Simulation summary

Zr2Ru (Cmcm) by r²SCAN -> theoretical electronic band gap 0.0 eV
Ta5Ru6Rh (Immm), dilute W solute by r²SCAN -> solution energy of W -0.12 eV, W dissolution enthalpy under solute-saturated conditions -0.12 eV, change in supercell volume due to one W atom 1.8 Å3
Ca4MgZn2 (R-3m) by r²SCAN -> calcium 3d density of states at the Fermi energy per eV per calcium atom 0.66, zinc 3d density of states at the Fermi energy per eV per zinc atom 0.004
hexagonal Hf(10-11)/cubic ZnTe(110) interface by r2SCAN+rVV10 (remark: this method failed a lab check: work of separation) -> W_sep 2.06 J m⁻²
Ba2RhPtZn6 (Fm-3m) by r²SCAN -> principal EFG component Vzz at the Ba site 0.00 ×10²¹ V/m², principal EFG component Vzz at the Rh site 0.00 ×10²¹ V/m², principal EFG component Vzz at the Pt site 0.00 ×10²¹ V/m², principal EFG component Vzz at the Zn site -14.1 ×10²¹ V/m², η of the EFG at Zn 0.00, absolute value of the nuclear quadrupole coupling constant of zinc 41.5 MHz
HoIr (Pm-3m) by revTPSS -> density 15.55 g/cm^3, N(EF) 0.41 per eV per atom
tetragonal Cu2ZnSiTe4(001)/L-Mg2NF(001) heterojunction by r2SCAN+rVV10 with HSE06 band edges -> barrier height for holes going from Cu2ZnSiTe4 to Mg2NF 1.33 eV, barrier height for electrons going from Mg2NF to Cu2ZnSiTe4 -1.46 eV
C5H6ClNO5 (P-1) by r2SCAN+rVV10 shifted to the HSE06 gap -> principal refractive index at 589 nm (52° from a) 1.54, refractive index at 44° from [001] at a wavelength of 589 nm 1.82, refractive index at 46° from [001] at a wavelength of 589 nm 1.91
ordered Sc0.4Ga0.6N (Imm2) by r2SCAN0 -> theoretical smallest valence-to-conduction band gap at the same k-point 4.673 eV
GaAl6P4As3 (R3m), +1% (11-20) biaxial strain by r²SCAN -> theoretical electronic band gap 1.6 eV
Y3In5S12 (P21/m) by HSE06 -> theoretical Eg^dir 2.54 eV, theoretical band-gap energy (incl. SOC) 2.44 eV
ZrIr2Co (C2/m) by HSE06 (remark: doubtful: the cells may be in different spin or electronic states, so their differences needn't come from the stated change) -> density of states N(E) averaged over approximately EF ± 0.4 eV 0.499 states/eV per atom
Ca2BiF (P21/c), V_Bi by r2SCAN+rVV10 with HSE06 band edges -> ZPL position for electron capture by a center of charge +2 1.12 eV, relaxation energy for electron capture in charge state +2 0.35 eV, average phonon energy for electron capture in charge state +2 26 meV, lower-bound estimate of the Huang–Rhys parameter S for electron trapping in charge state +2 13.6, classical electron capture barrier for charge state +2 0.43 eV, free-to-bound emission peak (radiative electron capture, initial q = +2) 0.77 eV
B20 ruthenium monosilicide by r²SCAN (remark: signs depend on the cell's orientation) -> piezo constant e14 -1.27 C/m²
Sc6As2S (C2/m) by r²SCAN -> density of states N(E) averaged over approximately EF ± 0.4 eV 0.837 states/eV per atom, Hill shear modulus 54.06 GPa, E_VRH 133.3 GPa, Poisson's ratio νH in the Hill approximation 0.233, isotropic aggregate VP 6.161 km/s, aggregate shear-wave velocity VS 3.634 km/s
AcH2I3 (C2/m) by r2SCAN+rVV10 -> mean Bader basin volume V_Bader of Ac 27.8 Å3, mean Bader basin volume V_Bader of H 10.9 Å3, mean Bader basin volume V_Bader of I 56.8 Å3
Sr5Ge2N6 (C2/c), Ge_N, 8f site at (0.22, 0.07, 0.44) by HSE06 (remark: further charges may be stable) -> charge-state transition level (3+/0) referenced to the VBM 0.81 eV, charge-state transition level (3+/0) under the CBM 1.70 eV, charge-state transition level (0/-) referenced to the VBM 1.56 eV, charge-state transition level (0/-) under the CBM 0.94 eV
BaSi6ON8 (Imm2), Mn on Si's site, site 8e at 0.2 0.34 0.97 by r2SCAN with HSE06 band edges -> free-to-bound emission linewidth at 300 K (hole capture in charge state -2) 0.67 eV
Be8Ge8P15N (P1) by r²SCAN -> atomic volume 17 A^3/atom
Ni2Si contact on BeTe(001) by r²SCAN -> specific interfacial energy 1.72 J m⁻²
Y3PdIn3Ge2 (P-62m) by r²SCAN -> number of electrons in occupied 4d states per Y atom 2.1, normalized first moment of the occupied Y 4d projected density of states about EF -2.57 eV, number of electrons in occupied 4d states per Pd atom 9.3, normalized first moment of the occupied Pd 4d projected density of states about EF -3.79 eV, number of electrons in occupied 5s states per In atom 1.0, normalized first moment of the occupied In 5s projected density of states about EF -6.41 eV
Y5Pd2Al4 (Pbam) by r²SCAN -> bandwidth of hyperbolic dispersion 0.00 eV, mean interband ε″ (800–2500 nm) 35
LaYAl3 (Cmcm) by r²SCAN -> principal EFG component Vzz at the La site -2.35 ×10²¹ V/m², η of the EFG at La 0.87, absolute value of the nuclear quadrupole coupling constant of lanthanum 11.7 MHz, highest-frequency La NQR line 2.30 MHz, principal EFG component Vzz at the Y site -2.50 ×10²¹ V/m², η of the EFG at Y 0.34
SrIn2O4 (strontium indium oxide) (C2) by r²SCAN -> density 5.884 g/cm^3, ⟨dNN⟩ 2.148 Å, lattice constant a 9.975 Å, b 5.608 Å, unit-cell parameter c 7.702 Å, lattice angle β of the conventional cell 92.77 degrees
Sc3Mn7B2 (R-3m) by r²SCAN -> number of electrons in occupied 3d states per Sc atom 1.9, normalized first moment of the occupied Sc 3d projected density of states about EF -1.57 eV, number of electrons in occupied 3d states per Mn atom 5.7, normalized first moment of the occupied Mn 3d projected density of states about EF -2.51 eV, number of electrons in occupied 2p states per B atom 2.8, normalized first moment of the occupied B 2p projected density of states about EF -3.45 eV
V4Zn5 (I4/mmm) by r2SCAN with spin–orbit coupling -> MAE density 0.10 MJ/m³, magnetic anisotropy energy (MAE) 0.020 meV per magnetic atom
Al7N2P4As (R3m) by r2SCAN+rVV10 -> atomic volume 18 A^3/atom
SrAg4 (I4/mmm) by r²SCAN -> atomic volume 23 A^3/atom
Ni2V2O7 (nickel(II) pyrovanadate) (P21/c), for T = 600 K by r2SCAN+U -> third- to second-order force ratio F3/F2 in percent at classical thermal displacements 21, percent 4-phonon contribution to τ⁻¹ of heat-carrying phonons 7, percentage contribution of tunneling to thermal conductivity 16
GaAsO4 (gallium(III) arsenate) (C2221), p-type carriers by r2SCAN with spin–orbit coupling (remark: The holes are so heavy that they may hop rather than move in bands, which the calculation assumes) -> thermoelectric power (TEP) at 900 K with doping of 1e+18 per cubic centimetre 872 μV/K, thermoelectric power (TEP) at 900 K with doping of 1e+19 per cubic centimetre 674 μV/K, thermoelectric power (TEP) at 900 K with doping of 1e+20 per cubic centimetre 476 μV/K, thermoelectric power (TEP) at 900 K with doping of 1e+21 per cubic centimetre 278 μV/K
tetragonal BaS3(001)/cubic KBr(100) interface by r2SCAN+rVV10 -> W_sep 0.19 J m⁻², shortest interatomic distance across the interface 3.28 Å, interface dipole Δ 0.15 eV
cubic Ba3SnO(111)/orthorhombic Ag3PS4(010) interface by r2SCAN+rVV10 -> shortest interatomic distance across the interface 2.62 Å, interface dipole Δ -2.11 eV